DFT results

According to r2SCAN meta-GGA, Mg2Ir5BeB2 (P4/mbm) has a 5d-projected local density of states at the Fermi level per eV per iridium atom of 0.49 and a 2p-projected local density of states at the Fermi level per eV per boron atom of 0.16. At the r2SCAN+rVV10 level, CeGdSi2I2 (P3m1) shows a minimum Si–Si interatomic distance of 2.39 Å, a NN Gd–Si separation of 3.01 Å, a NN Ce–Si separation of 3.06 Å, a NN Gd–I separation of 3.15 Å and a NN Ce–I separation of 3.23 Å. At the Boltzmann equation in the hybrid HSE06 level, Na2GeO3 (sodium germanate) (Cmc21) shows a proportion of κ_lat carried by interband phonon tunnelling at 300 K in HSE06 of 8.85 %, a κL anisotropy (max/min) at 300 K from the HSE06 phonon BTE of 1.27, a phonon thermal conductivity κph in the direction where it is lowest, from the Boltzmann equation with HSE06 at 300 K of 4.06 W/(m·K), a mean fractional phonon linewidth ⟨Γ/ω⟩ at T = 300 K from HSE06 of 3.0 % and an average lattice thermal conductivity at 300 K from the Boltzmann transport equation (HSE06) of 4.49 W/(m·K). According to r2SCAN meta-GGA, erbium iridium germanide (ErIrGe2) (Immm) has a bulk modulus B of 138 GPa.